DFT results

PdBr₂ (palladium bromide) (C2/m, monoclinic) by DFT (r2SCAN) -> magnetization M 0.0 μB/atom
BaHfAlP₃ (Cmcm, orthorhombic) by r²SCAN+rVV10 -> magnetization M 0.0 μB/atom
ScCdGe (P6₃mc, hexagonal) by optB86b-vdW -> average DOS within approximately ±0.2 eV of the Fermi level 0.469 states/eV per atom
CaBi₂Te₄ (R3̄m, rhombohedral) by HSE06 with spin-orbit coupling -> theoretical band gap 0.2 eV
AlCu (Pm3̄m, cubic), input structure in space group P4/mmm by DFT (PBE) -> theoretical band gap 0.0 eV; vs expt.: AlCu (C2/m): band gap 0 eV (metallic, no gap)
RhBe₂ (Fd3̄m, cubic) by DFT (r2SCAN) -> magnetization M 0.0 μB/atom
chalcopyrite lithium gallium telluride (I4̄2d, tetragonal) by DFT (PBEsol) -> incompressibility 30 GPa
Ag2CuSn (Pm) by DFT (PBE) (remark: doubtful: it includes the strain energy of another functional's geometry) -> ΔHf 0.1 eV per atom
TlCu3Se2 (C2/m) by DFT (r2SCAN) -> D_calc 7.78 g cm⁻³, formation energy with respect to competing phases 20 meV atom⁻¹, cohesion energy 3.38 eV per atom
Zr₃Cd (Pm3̄m, cubic) by DFT (r2SCAN) -> magnetization M 0.0 μB/atom
Cs₄Cd₂TeSe₃ (Cm, monoclinic) by HSE06, on r²SCAN+rVV10's cells -> dE_g/dP (HSE06) 149 meV per GPa, HSE06 band gap volume deformation potential -2.92 eV
beta-ferric phosphate by r²SCAN+U -> theoretical smallest direct gap 3.02 eV